Simulation summary

| compound | space group | case | functional | remark | result |
|---|---|---|---|---|---|
| triclinic C14H16F3NO2 | P-1 | - | r2SCAN+rVV10 | - | energy of formation -0.39 eV per atom |
| B2O3-I | - | - | DFT (r2SCAN) | signs depend on the cell's orientation | second-harmonic coefficient (d11) -1.53 pm/V |
| trigonal Cu2Al7 | P-31m | cell parameters taken from Ag2Al7 | DFT (r2SCAN) | doubtful | resistivity from phonons at 300 K (in the basal plane) 7.683 μΩ cm; electron-phonon coupling constant λ 0.556 |
| Sb1.5Y0.5S3 | Pnma | random alloy | r2SCAN+rVV10 | - | energy of formation -0.83 eV per atom |
| Li4BeF6 | P-1 | - | DFT (r2SCAN) | - | energy of formation -3.20 eV per atom |
| orthorhombic Ba3Cr2SbO9 | Ama2 | - | r2SCAN+U | - | mean electron mass 7.30 electron masses |
| hexagonal VAu3 | P6_3/mmc | - | DFT (PBEsol) | not the ground state | density of states within about 0.2 eV of the Fermi level 1.076 states/eV per atom; spin polarisation near the Fermi level 51.52 %; largest spin moment on one atom 2.076 μB |
| monoclinic AuAg2 | C2/m | -2.25% (001) biaxial strain | EAM (force field) | - | volume 16.7 Å³ per atom |
| monoclinic Sb2O2S | P2_1/m | - | r2SCAN+rVV10 | - | mean Bader basin volume (Sb) 23.4 Å³; mean Bader basin volume (O) 14.6 Å³; mean Bader basin volume (S) 29.4 Å³ |
| α-Bi2Te3 | - | - | r2SCAN+rVV10 | - | rms displacement along one axis at 0 K (Bi) 0.038 Å; rms displacement along one axis at 0 K (Te) 0.041 Å |
| ZrCu7Ga5 | Imm2 | - | DFT (r2SCAN) | - | electrons per atom (filled shells, Zr 4d) 3.2; band centre from the Fermi level (filled shells, Zr 4d) -2.24 eV; electrons per atom (filled shells, Cu 3d) 9.7; band centre from the Fermi level (filled shells, Cu 3d) -3.43 eV; electrons per atom (filled shells, Ga 4s) 1.2; band centre from the Fermi level (filled shells, Ga 4s) -6.74 eV |
| YIr2/diamond(110) | - | - | r2SCAN with HSE06 band edges | this method failed its lab check | electron barrier 4.19 eV; hole barrier 1.11 eV |